{"compound": "orthorhombic Cs2BeTiTe4", "space_group": "#70", "method": "r2SCAN+rVV10", "formation energy [eV per atom]": -0.98}
{"compound": "Tl2LaBiSe4", "space_group": "P2/m", "method": "r2SCAN+rVV10", "hole mass (at 4° from the normal to the ab plane) [m_e]": 0.31, "hole mass (across that direction) [m_e]": 0.49}
{"compound": "monoclinic Ag2B2SeS3", "space_group": "#5", "system": "Se-on-B antisite defect (Se_B)", "method": "r2SCAN with HSE06 band edges", "transition level above valence band (+1/0) [eV]": 0.65, "transition level below conduction band (+1/0) [eV]": 2.10, "transition level above valence band (0/-1) [eV]": 0.81, "transition level below conduction band (0/-1) [eV]": 1.93, "transition level above valence band (-1/-2) [eV]": 2.00, "transition level below conduction band (-1/-2) [eV]": 0.74}
{"compound": "tetragonal Cu4TiSe4", "space_group": "#121", "method": "HLE17", "hole mass (harmonic mean over directions) [m_e]": 1.245}